First-principles data

Ba7H12F2 (space group P-6), H vacancy by the study of a defect in DD-RSH-CAM (with r²SCAN's lattice and size correction) → deepest defect level from the nearest band edge (DD-RSH-CAM) 1.57 eV, anion vacancy donor level below the conduction band minimum (DD-RSH-CAM) 1.57 eV